Computed values

compound & space group & functional & result \\
\hline
HgS$_{2}$TeZn$_{2}$ & I$\bar{4}$m2, tetragonal & Stillinger-Weber (force field) & conventional cell volume (12 atoms) 293.9 Å³ \\
Rb2CaCl2I2 & I4/mmm & PBEsol & volume of the conventional unit cell (14 atoms) 519.6 Å³ \\
CsI$_{3}$Si & R3m, rhombohedral & r²SCAN & unit cell volume (hexagonal axes, 15 atoms) 650.5 Å³ \\
Ta3W2Co & P4/mmm & SG4 & cell volume V 94.61 Å³; number of formula units Z 1 \\
PbS$_{2}$ & P4$_{2}$/mnm, tetragonal & r²SCAN & unit cell volume (Z = 2) 160.2 Å³ \\
Cu$_{3}$Ni$_{3}$Sn$_{2}$ & P$\bar{6}$m2, hexagonal & PBEsol & cell volume (8 atoms) 104.3 Å³ \\
C$_{13}$H$_{17}$NO$_{4}$S & P2$_{1}$, monoclinic & r²SCAN+rVV10 & unit cell volume (72 atoms) 646.6 Å³; volume per atom 8.980 Å³ \\
CoCu & P4/nmm, tetragonal & MACE-MPA-0 (machine-learned potential) & unit cell volume (Z = 4) 92.21 Å³; volume per atom 11.53 Å³ \\
Cu$_{2}$HgS$_{3}$SiTe & Cm, monoclinic & HSE06 & unit cell volume (Z = 2) 345.0 Å³; volume per atom 21.56 Å³ \\
rock-salt ClK & Fm$\bar{3}$m, cubic & PBE+D3 & unit-cell volume (8 atoms) 259.6 Å³; volume per atom 32.45 Å³ \\
Rb$_{2}$LiSrBr$_{5}$ & Cmc2$_{1}$ & r²SCAN+rVV10 & conventional cell volume 1205 Å³; number of formula units Z 4; volume per atom 33.48 Å³ \\
Hf$_{2}$Si$_{2}$V & P4/mbm, tetragonal & BLYP & unit cell volume (Z = 2) 172.0 Å³ \\
AuY & Cmcm, orthorhombic & r²SCAN & unit-cell volume (Z = 4) 190.2 Å³ \\
AlBiLiO$_{6}$Sc & R3, rhombohedral & r²SCAN+SOC & unit-cell volume (hexagonal axes, 30 atoms) 328.6 Å³ \\
TeZn & P4$_{2}$/mnm, tetragonal & r²SCAN+rVV10 & unit cell volume (8 atoms) 236.7 Å³; volume per atom 29.59 Å³ \\
1T-ZrTe2 & P-3m1 & r²SCAN & unit-cell volume 97.62 Å³; number of formula units Z 1; volume per atom 32.54 Å³ \\
Hg$_{2}$Se$_{5}$Zn$_{3}$ & R3m, rhombohedral & r²SCAN & volume of the conventional unit cell (hexagonal axes) 760.4 Å³; number of formula units Z 3 \\
η-N$_{3}$Ta$_{2}$ & Pnma, orthorhombic & PBE & unit cell volume 201.8 Å³; number of atoms in the cell 20; volume per atom 10.09 Å³ \\
CsK$_{2}$O$_{8}$P$_{2}$Sc & P$\bar{3}$m1, trigonal & HSE06 & unit cell volume 209.2 Å³; number of atoms in the cell 14 \\
Cu$_{2}$GaO$_{4}$Sc & P$\bar{3}$m1, trigonal & LDA & unit-cell volume 91.91 Å³; number of atoms in the cell 8 \\
AsBa$_{2}$H$_{2}$Mg$_{2}$P & P31m, trigonal & PET-MAD-S 1.6 (machine-learned potential) & volume of the conventional unit cell 528.7 Å³; number of formula units Z 3 \\
Br$_{2}$HfI$_{4}$Tl$_{2}$ & C2/m, monoclinic & r²SCAN & unit cell volume 693.9 Å³; number of formula units Z 2 \\
CaO$_{12}$Sr$_{3}$W$_{2}$Zn$_{2}$ & P1, triclinic & LDA & volume of the conventional unit cell 237.9 Å³; number of formula units Z 1; volume per atom 11.90 Å³ \\
Al$_{5}$InY$_{2}$ & I4/mmm, tetragonal & PET-MAD-S 1.6 (machine-learned potential) & unit cell volume (16 atoms) 320.7 Å³ \\
B$_{2}$In$_{4}$NSb$_{5}$ & P3m1, trigonal & PBEsol & volume of the unit cell (12 atoms) 278.7 Å³; volume per atom 23.22 Å³ \\
Lu2ScAlO6 & C2/m & SevenNet-0+D3(BJ) (machine-learned potential) & unit cell volume 220.7 Å³; number of formula units Z 2 \\
YMg9 & P-6m2 & r²SCAN & volume of the unit cell 238.0 Å³; number of formula units Z 1; volume per atom 23.80 Å³ \\
AlCuO$_{2}$ & R$\bar{3}$m, rhombohedral & SevenNet-0 (machine-learned potential) & unit cell volume (hexagonal axes) 111.9 Å³; number of atoms in the cell 12; volume per atom 9.322 Å³ \\
RbTlSe2 & I-4m2 & HSEsol & volume of the conventional unit cell (8 atoms) 248.3 Å³; volume per atom 31.04 Å³ \\
Ba4SSe3 & R-3m & HSE06 & unit-cell volume (hexagonal axes, 24 atoms) 853.6 Å³ \\
Pb2SnSe3 & P-3m1 & PBE & unit cell volume (6 atoms) 176.2 Å³ \\
GaMgNi$_{2}$ & Fm$\bar{3}$m, cubic & r²SCAN & volume of the conventional unit cell 200.1 Å³; number of formula units Z 4 \\